Within LDA, Sc₅GeSe₂S₃ (C2/m) (remark: doubtful: it includes the strain energy of another functional's geometry) is found to have an energy of mixing ΔE_mix (reference states: Sc₅GeSe₅ and Sc₅GeS₅, both in space group C2/m) of 12.46 meV/atom.